Computed values

According to r²SCAN+U, monoclinic copper peroxide (CuO$_{2}$) in C2/c has a largest altermagnetic splitting of 1.01 eV, a mean altermagnetic splitting of 0.243 eV and a lead of the best altermagnetic order over the best other of 12.0 meV per magnetic atom.
At the DFT-r2SCAN level, YFeO3 in R-3c shows a largest altermagnetic splitting of 0.08 eV, a mean altermagnetic splitting of 0.017 eV and a lead of the best altermagnetic order over the best other of 85.8 meV per magnetic atom.
At the r²SCAN+U level, tetragonal NiAs$_{2}$O$_{4}$ in P4$_{2}$/mbc shows a largest altermagnetic splitting of 0.16 eV and a lead of the best altermagnetic order over the best other of 3.0 meV per magnetic atom.